Computed values

* La<sub>3</sub>ONTe<sub>2</sub> in #62: r²SCAN+rVV10 shifted to the HSE06 gap n<sub>a</sub>(589 nm) 2.93, index of refraction along b at a wavelength of 589 nm 3.27, n<sub>c</sub>(589 nm) 2.88
* Y<sub>8</sub>PSe<sub>3</sub>S<sub>4</sub> in #166: r²SCAN real relative permittivity (n² − k²) at 633 nm -5.1, imaginary part of the relative permittivity at 633 nm 3.9
* Ba<sub>3</sub>BO<sub>3</sub>As in #194, B vacancy defect: r²SCAN with HSE06 band edges (remark: further charges may be stable) zero-phonon line for electron capture in charge state -2 1.18 eV, relaxation energy E<sub>rel</sub> (electron capture, initial charge -2) 0.54 eV, mean phonon energy of the q → q − 1 electron-capture transition with q = -2 36 meV, lower bound to the Huang-Rhys S factor for electron capture at a centre in charge state -2 14.9, classical electron capture barrier ΔE<sub>b</sub> (initial charge -2) 0.19 eV, peak photon energy emitted if electron capture by the -2 charge state is radiative 0.64 eV
* Bi<sub>3</sub>Ba<sub>5</sub>F in #140, T/K = 300: r²SCAN+rVV10 size of cubic forces relative to harmonic forces in per cent for classical thermal motion 21, percent of heat-carrying phonon scattering due to four-phonon processes 17, Wigner coherence term as a percentage of total κ<sub>L</sub> 29
* TeAsI in C2/m: SCAN conduction-band effective mass 0.24 mₑ
* Pt<sub>12</sub>Y<sub>3</sub>Sb in #123: r²SCAN ΔH<sub>f</sub> -0.84 eV/atom
* CaBa<sub>2</sub>Te<sub>2</sub> in #127: r²SCAN+rVV10 dip position in the reflection spectrum 520 nm, R at the reflectance dip 15 %
* Zn<sub>2</sub>Ca<sub>2</sub>Eu in #65: MACE-MPA-0 (machine-learned potential) lowest zone-center optical phonon frequency (negative if imaginary) 57.61 cm^-1
* Ag<sub>3</sub>PtY<sub>2</sub> in #25: r²SCAN bulk resistivity times mean free path along the axis where the product is largest 20.5 ×10⁻¹⁶ Ω m²
* CaAg6Au6 in Immm: r²SCAN atomic volume 19.1 A^3/atom
* Hf10AgSb5 in I422: r²SCAN main component V<sub>zz</sub> of the EFG tensor at Ag 7.91 ×10²¹ V/m², silver electric field gradient (EFG) asymmetry parameter 0.00
* ReCs<sub>2</sub>O<sub>3</sub>Cl<sub>3</sub> in #62: r²SCAN+rVV10 ΔH<sub>f</sub> -1.91 eV/atom
* SnPbO<sub>3</sub> in #148, constrained to the CaSnO<sub>3</sub> lattice: AM05 G<sub>Hill</sub> 23.92 GPa, E<sub>VRH</sub> 63.99 GPa, elastic modulus C<sub>11</sub> 250.3 GPa, elastic modulus C<sub>12</sub> 164.0 GPa, elastic modulus C<sub>13</sub> 64.52 GPa
* Mo<sub>2</sub>LaRbO<sub>8</sub> in #126: r²SCAN ab-plane hole mass 2.9 mₑ, hole effective mass along the c axis 2.5 mₑ
* Rh<sub>2</sub>MoV<sub>5</sub> in #38: r²SCAN bulk resistivity times mean free path along the axis where the product is largest 13.1 ×10⁻¹⁶ Ω m², spin polarisation of the current -30 %
* NbFe<sub>3</sub>Sr<sub>3</sub>Si<sub>2</sub>O<sub>14</sub> in #150: r²SCAN+U and HSE06 electronic dielectric constant 3.57, refractive index 1.89, optical birefringence 0.098, sub-gap reflectivity R 0.095, electronic polarizability volume 34.0 Å³ per formula unit, highest LO frequency of the IR-active modes 1016 cm^-1